Computed values

At the r2SCAN level, Li4 Si1 (I4/m) shows a product of λ and the phonons' mean square energy in r2SCAN of 198 meV² and a logarithmic mean energy of the phonons that couple in r2SCAN of 22.5 meV.